| crystal | symmetry | system | theory | remark | result |
|---|---|---|---|---|---|
| AuAsO4 | C2/c | Cl on O's site, site 8f at 0.02 0.23 0.07 | r2SCAN with HSE06 band edges | further charges may be stable | (0/+) thermodynamic transition level above the valence band edge 2.23 eV; (0/+) thermodynamic transition level below the conduction band edge 1.48 eV; (-/0) thermodynamic transition level above the valence band edge 3.25 eV; (-/0) thermodynamic transition level below the conduction band edge 0.47 eV |
| Ca2Ta2O7 | C2/m, #12 | oxygen interstitial | HSE06 hybrid DFT | - | (2-/-) thermodynamic transition level above the valence band edge 3.42 eV; (2-/-) thermodynamic transition level below the conduction band edge 2.83 eV |
| stillwellite-type BaBPO5 | - | nitrogen-on-oxygen substitution, crystallographic site 6c, frac. coords. [0.14, 0.32, 0.96] | r2SCAN with HSE06 band edges | - | (-/0) thermodynamic transition level above the valence band edge 2.36 eV; (-/0) thermodynamic transition level below the conduction band edge 5.17 eV |
| Bi2MgSe4 | R-3m | Pb on Bi's site | HSE06 hybrid DFT | - | (-/0) thermodynamic transition level above the valence band edge 0.00 eV; (-/0) thermodynamic transition level below the conduction band edge 1.20 eV |
| Nb2PS10 | P21212 | S vacancy, site 4c at 0.17 0.11 0.6 | r2SCAN+rVV10 with HSE06 band edges | From another starting structure this defect rearranged the whole cell, so a lower form exists, its energies are upper limits, and its levels may be wrong | (-/0) thermodynamic transition level above the valence band edge 2.14 eV; (-/0) thermodynamic transition level below the conduction band edge 0.22 eV |
| Sr3Ga2P4 | C2/c, #15 | vacancy on the gallium sublattice | r2SCAN with HSE06 band edges | - | (+/3+) thermodynamic transition level above the valence band edge 0.20 eV; (+/3+) thermodynamic transition level below the conduction band edge 1.57 eV; (3-/+) thermodynamic transition level above the valence band edge 0.78 eV; (3-/+) thermodynamic transition level below the conduction band edge 1.00 eV |
| Zn2As2O7 | C2/c, #15 | silicon-on-arsenic substitution, at (0.24, 0.02, 0.54), Wyckoff 8f | HSE06 hybrid DFT | further charges may be stable | (-/0) thermodynamic transition level above the valence band edge 0.87 eV; (-/0) thermodynamic transition level below the conduction band edge 3.33 eV |
| Ba4Bi2O | I4mm, #107 | oxygen antisite on the bismuth site, Wyckoff position 2a (0, 0, 0.53) | HSE06 hybrid DFT | - | (0/+) thermodynamic transition level above the valence band edge 1.06 eV; (0/+) thermodynamic transition level below the conduction band edge 0.01 eV |